Rb2GdF6 (space group P-62m) by hybrid DFT (HSE06) => computed band gap in one spin channel 9.60 eV